Simulation summary

formula, space group, case, method, remark, result
CsPrCdSe3, Cmcm, -, r²SCAN+rVV10, 4f levels left out, calculated band gap 2.47 eV
LaCoInO5, P-1, -, r²SCAN+U, -, calculated least direct gap 1.16 eV
LaBr2Cl, P21/m, (100) surface plane, r²SCAN+rVV10, -, surface energy 0.24 J/m2
Na2BePH, P21/m, -, r2SCAN, -, field gradient Vzz (H) 0.85 ×10²¹ V/m²; field gradient's asymmetry (H) 0.09; quadrupole coupling size (H) 0.059 MHz; highest NQR line (H) 0.046 MHz
LaAg2F6, C2/m, "(20-1) surface plane, terminated by F over Ag, F and F", r2SCAN, -, work function 6.45 eV
Ba4InSbO8, Cmmm, 600 K, r2SCAN, -, lattice thermal conductivity (a) 1.9 W/(m K); lattice thermal conductivity (b) 1.6 W/(m K); lattice thermal conductivity (c) 1.9 W/(m K)
BaAg2HfSe4, I222, -, r²SCAN+rVV10 and r²SCAN, -, largest clamped film e31f 0.39 C/m²; largest harvesting figure 1.2 GPa
Mg2ZnO3, P-3m1, -, DD-RSH-CAM with spin-orbit coupling, -, calculated excess of the least direct gap over the band gap by DD-RSH-CAM 0.15 eV